ScCrRh14 (P4/mmm) was studied in r2SCAN meta-GGA, where its states at the Fermi level equals 1.05 per eV per atom. AgF (Pm-3m) was studied in r2SCAN meta-GGA, where its states at the Fermi level equals 0.018 per eV per atom.